First-principles data

## melt-quenched amorphous Si25.7Sr11.7Ti2.8O41.9N17.9
a learned potential results
mass per unit volume: 3.285 g/cm3
number of atoms per unit volume: 70.657 atoms/nm³
mean coordination of the cations: 4.917

## Si3N4(11-20) [P6_3/m] on top of ZnGeAs2(101) [I-42d]
r2SCAN+rVV10 results
separation work: 1.67 J/m^2
closest atomic contact across the interface: 1.89 Å
interfacial dipole: 2.47 eV